According to r2SCAN meta-GGA, Ir3Y2Ge5 (Ibam) has an energy above hull (E_hull) of 0.0 meV per atom, an E_coh of 5.68 eV atom⁻¹, a DOS at the Fermi level of 0.34 per eV per atom, an unrenormalized Sommerfeld coefficient γ_0 of 8.1 mJ/(mol K²), a density ρ of 10.35 g cm⁻³ and a formation energy per atom including spin-orbit coupling of -0.770 eV atom⁻¹. According to r2SCAN meta-GGA, NiCuIO6 (P4_2nm) has an energy above hull (E_hull) of 4 meV per atom, an E_coh of 3.57 eV atom⁻¹, a DOS at the Fermi level of 0.04 per eV per atom, an unrenormalized Sommerfeld coefficient γ_0 of 0.81 mJ/(mol K²), a density ρ of 6.18 g cm⁻³ and a formation energy per atom including spin-orbit coupling of -0.579 eV atom⁻¹. According to r2SCAN meta-GGA, Sn4Cu8Eu3 (P6_3mc) has an energy above hull (E_hull) of 15 meV per atom, an E_coh of 3.71 eV atom⁻¹, a DOS at the Fermi level of 0.53 per eV per atom, an unrenormalized Sommerfeld coefficient γ_0 of 18.9 mJ/(mol K²), a density ρ of 8.44 g cm⁻³ and a formation energy per atom including spin-orbit coupling of -0.335 eV atom⁻¹. At the r2SCAN meta-GGA level, Pt6Cu5As (Immm) shows an energy above hull (E_hull) of 35 meV per atom, an E_coh of 4.90 eV atom⁻¹, a DOS at the Fermi level of 0.37 per eV per atom, an unrenormalized Sommerfeld coefficient γ_0 of 10.4 mJ/(mol K²), a density ρ of 15.73 g cm⁻³ and a formation energy per atom including spin-orbit coupling of -0.174 eV atom⁻¹. At the r2SCAN meta-GGA level, CuPd3Sr2 (P6_3/mmc) shows an energy above hull (E_hull) of 24 meV per atom, an E_coh of 3.81 eV atom⁻¹, a DOS at the Fermi level of 0.36 per eV per atom, an unrenormalized Sommerfeld coefficient γ_0 of 5.04 mJ/(mol K²) and a density ρ of 7.74 g cm⁻³. At the r2SCAN meta-GGA level, Au3La2 (I4/mmm) shows an energy above hull (E_hull) of 49 meV per atom, an E_coh of 4.47 eV atom⁻¹, a DOS at the Fermi level of 0.57 per eV per atom, an unrenormalized Sommerfeld coefficient γ_0 of 6.75 mJ/(mol K²), a density ρ of 11.45 g cm⁻³ and a formation energy per atom including spin-orbit coupling of -0.851 eV atom⁻¹. At the r2SCAN meta-GGA level, GaZr3O (Cmcm) shows an energy above hull (E_hull) of 0.0 meV per atom, an E_coh of 6.05 eV atom⁻¹, a DOS at the Fermi level of 0.47 per eV per atom, an unrenormalized Sommerfeld coefficient γ_0 of 5.60 mJ/(mol K²) and a density ρ of 7.04 g cm⁻³. According to r2SCAN meta-GGA, PtLaCaSr2 (P4/mmm) has an energy above hull (E_hull) of 92 meV per atom, an E_coh of 3.50 eV atom⁻¹, a DOS at the Fermi level of 0.70 per eV per atom, an unrenormalized Sommerfeld coefficient γ_0 of 8.25 mJ/(mol K²), a density ρ of 4.36 g cm⁻³ and a formation energy per atom including spin-orbit coupling of -0.423 eV atom⁻¹.